Computed values

Ru₆Zr₅Hf (Immm) was studied in r²SCAN, where its PDOS(EF) of hafnium 5d orbitals per eV per atom of Hf equals 0.17, its PDOS(EF) of zirconium 4d orbitals per eV per atom of Zr equals 0.21 and its PDOS(EF) of ruthenium 4d orbitals per eV per atom of Ru equals 0.16.
Within r2SCAN+rVV10, a film of cubic HfRu (110) on zinc-blende BN (110) is found to have a shortest film–substrate distance of 2.09 Å and an interface dipole of -0.446 eV.
Within PET-OMat-S+D3(BJ) (machine-learned potential), OsTaLiSi (F4̄3m) is found to have a lowest optical-branch frequency at the BZ center (negative for an imaginary mode) of 201.1 cm⁻¹.
Sc₂S (P6₃/mmc) was studied in r²SCAN, where its atomic volume equals 21 Å^3/atom.
the Sn₂NiBaGe (001) surface (I4mm) (outermost layer Ba, subsurface Ge) was studied in r²SCAN, where its work function φ equals 1.9 eV.
Within r²SCAN, ordered Ti₂Te₂.₅S₀.₅ (C2/m) is found to have a B0 of 52 GPa.
The (311) surface of ZrAuIn (F-43m) (ending in In over Zr and, on the other side, ending in Au over Zr) was studied in r²SCAN, where its mean specific surface energy equals 1.83 J/m2 and its directionally averaged mean tensile surface stress f equals 0.8 N/m.
A disordered solid solution of VTiO₃ (C2/c) was studied in r2SCAN+U, where its average vanadium–oxygen nearest-neighbour (NN) separation equals 2.08 Å and its average titanium–oxygen nearest-neighbour (NN) separation equals 2.01 Å.
Within r²SCAN, Ga₅P₃Se₃ (Pmm2) is found to have a Pugh's ductility index (B/G) of 1.62, a longitudinal speed of sound of 4.87 km s⁻¹, a transverse wave speed cT of 2.84 km s⁻¹, an average speed of sound of 3.15 km s⁻¹, a Debye temperature of 333 K and a minimum lattice thermal conductivity κ_min of 0.74 W/m-K.
Within r²SCAN, AgPd₄La₂As₃ (P4̄m2) is found to have a product of resistivity and electron mean free path along the least favourable axis of 42.9 ×10⁻¹⁶ Ω m².
Au₅Ag₇ (C2/m) was studied in r²SCAN, where its atomic volume equals 18 Å^3/atom.
Within r2SCAN shifted to the HSE06 gap, CuBF₅ (C2/c) is found to have a refractive index extrapolated to infinite wavelength of 1.39, a high-frequency dielectric constant of 1.92, a refractive index at a wavelength of 589 nm of 1.39, a Δn (long-wavelength limit) of 0.083, a birefringence at a wavelength of 589 nm of 0.091 and a νd of 79.